Calculated properties

We ran HSE06 on K2CuNbS4 (Fddd) and found that its calculated band gap is 2.99 eV.